Calculated properties

We ran r²SCAN on V₅Mn₆Ge [Cmmm] and found that its ΔEf is -0.3 eV atom⁻¹.
When HfRuC [P6̄2m] is calculated with r²SCAN, the optical dielectric constant (real part, 633 nm) is 17 and the imaginary permittivity ε″ at 633 nm is 17.
When La₂ScZrAs₄ [P2/m] is calculated with r²SCAN, the ħω_p (intraband, unscreened) is 3.56 eV, the minimum Drude plasma frequency over polarization directions is 3.48 eV, the lowest plasmon frequency is 0.88 eV, the width of the transparent region above the plasmon frequency is 0.03 eV, the fraction of incident sunlight absorbed by an opaque specimen is 60 % and the daylight transmittance of a 10 nm film is 33 %.
We ran r²SCAN on Ba2RhAu3Sn4 [P-4m2] and found that its Fermi-level DOS projected onto Ba 5d orbitals (per eV per Ba atom) is 0.58, its Fermi-level DOS projected onto Rh 4d orbitals (per eV per Rh atom) is 0.99, its Fermi-level DOS projected onto Au 5d orbitals (per eV per Au atom) is 0.12, its Fermi-level DOS projected onto Sn 5s orbitals (per eV per Sn atom) is 0.074 and its Fermi-level DOS projected onto Sn 5p orbitals (per eV per Sn atom) is 0.57.
We ran r²SCAN on LiTlTeS3 [Cmcm] and found that its imaginary part of the interband dielectric function at 3 eV is 16 and its imaginary part of the interband dielectric function at 5 eV is 6.1.
When Ag2VO(P2O7) [P21/c] is calculated with r2SCAN+U and HSE06, the electronic contribution to the dielectric constant is 3.34, the ionic contribution to the dielectric constant is 5.32, the index of refraction (n) is 1.83, the birefringence Δn is 0.057, the electronic zero-frequency reflectivity R(0) is 0.086 and the electronic polarizability volume is 17.1 Å³ per formula unit.
When holes in CsCdAuS₂ [Cmme] is calculated with r2SCAN+SOC, the maximum power factor per unit relaxation time (PF/τ) at room temperature is 14 ×10¹⁰ W/(m K² s), the maximum power factor per unit relaxation time (PF/τ) at 600 K is 28 ×10¹⁰ W/(m K² s) and the maximum power factor per unit relaxation time (PF/τ) at 900 K is 38 ×10¹⁰ W/(m K² s).
When scheelite-type SrZnF₄(112) on top of trigonal La₂O₃(0001) is calculated with r2SCAN+rVV10, the work per unit area to separate the interface into two free surfaces is 1.38 J/m2, the shortest film–substrate distance is 1.93 Å and the interface dipole Δ is 1.12 eV.
We ran r²SCAN on SrCrIrO6 [P312] and found that its ΔEf is -1.8 eV atom⁻¹.
We ran r²SCAN on yttrium dodecaboride (YB₁₂) [Fm3̄m] and found that its ħω_p (intraband, unscreened) is 5.36 eV, its lowest plasmon frequency is 1.55 eV, its width of the transparent region above the plasmon frequency is 0.00 eV, its fraction of incident sunlight absorbed by an opaque specimen is 52 %, its daylight transmittance of a 10 nm film is 46 % and its mean ε2 over 800–2500 nm (interband only, no Drude term) is 4.4.
When Sr₂NiRh₃Sn₄ [P4̄m2] is calculated with r²SCAN, the Ni–Sn nearest-neighbor distance is 2.60 Å, the Rh–Sn nearest-neighbor distance is 2.60 Å and the Sr–Ni nearest-neighbor distance is 3.41 Å.
When YCu6Zn6 [Immm] is calculated with r²SCAN, the imaginary part of the interband dielectric function at 3 eV is 7.2 and the imaginary part of the interband dielectric function at 5 eV is 6.7.
When UTcC2 [Pnma] is calculated with r²SCAN, the electronic DOS in a window of about ±0.4 eV centered on the Fermi energy is 1.204 states/eV per atom.
We ran r²SCAN on La₂Ni₉Si [Cmmm] and found that its Js is 0.10 T and its DOS spin polarization at EF is -49 %.
When Cs₂BiSb [P2₁2₁2₁] (temperature: 300) is calculated with Boltzmann equation in r2SCAN+rVV10, the average κ_lat (r2SCAN+vdW, 300 K) is 0.28 W m⁻¹ K⁻¹, the lowest directional κL at room temperature (r2SCAN, phonon BTE) is 0.23 W m⁻¹ K⁻¹, the max-to-min anisotropy ratio of the phonon thermal conductivity at room temperature from r²SCAN BTE calculations is 1.69, the r2SCAN BTE mode-averaged phonon linewidth normalized by frequency at room temperature is 4.00 % and the Wigner coherence term as a fraction of the total lattice thermal conductivity at room temperature (r2SCAN, Boltzmann transport) is 23.00 %.
When K₃Na₃NiF₈ [R3̄m] is calculated with r2SCAN+U, the me* (∥ ab) is 5.3 m_0 and the effective mass of electrons along the crystallographic c axis is 5.7 m_0.
We ran r2SCAN+rVV10 on RbThSe₂F [P2₁/m] and found that its formation energy relative to the convex hull is 38 meV per atom, its crystal binding energy relative to isolated atoms is 5.19 eV atom⁻¹, its calculated density is 5.36 g cm⁻³ and its E_form (SOC) is -2.496 eV atom⁻¹.
We ran r²SCAN on Mg2Ti3VS8 [Cm] and found that its ωp is 0.95 eV, its rms Fermi velocity ⟨v_F²⟩^(1/2) is 1.93 ×10⁵ m/s, its ρλ is 110 ×10⁻¹⁶ Ω m², its smallest intraband plasma frequency is 0.46 eV, its largest principal plasma frequency is 1.19 eV and its ρ × λ (best axis) is 73.1 ×10⁻¹⁶ Ω m².
We ran r²SCAN on LaCeCuS₄ [P2₁/m] and found that its ωp is 2.65 eV, its rms Fermi velocity ⟨v_F²⟩^(1/2) is 3.91 ×10⁵ m/s, its ρλ is 46.0 ×10⁻¹⁶ Ω m², its smallest intraband plasma frequency is 0.12 eV, its largest principal plasma frequency is 4.59 eV and its ρ × λ (best axis) is 15.5 ×10⁻¹⁶ Ω m².
We ran r²SCAN on lithium iron nitride (Li₃FeN₂) [Ibam] and found that its elastic constant C11 is 254 GPa, its elastic constant C12 is 10.4 GPa, its elastic constant C13 is 10.1 GPa, its elastic constant C22 is 244 GPa, its elastic constant C23 is 12.9 GPa and its elastic constant C33 is 281 GPa.
We ran r²SCAN on cristobalite-He II (HeSiO₂) and found that its average electron effective mass is 0.84 m_0.
When ZnMnGa₄S₈ [C2] is calculated with r²SCAN, the shear elastic modulus is 27.9 GPa, the E-modulus is 70.1 GPa, the Poisson's ratio (μ) is 0.26, the calculated density is 3.64 g cm⁻³, the hydrostatic bulk modulus is 47.6 GPa and the universal anisotropy is 0.97.
When CaMgPd₂Ga₂ [P3̄m1] is calculated with r²SCAN, the principal component of the electric field gradient at the gallium site is 6.65 ×10²¹ V/m², the quadrupole asymmetry parameter for gallium is 0.00, the magnitude of e²qQ/h at the Ga site is 27.5 MHz and the highest ν_NQR(Ga) is 13.8 MHz.
When Mg5Ga2 [Ibam] is calculated with r²SCAN, the optical dielectric constant (real part, 633 nm) is -26 and the imaginary permittivity ε″ at 633 nm is 41.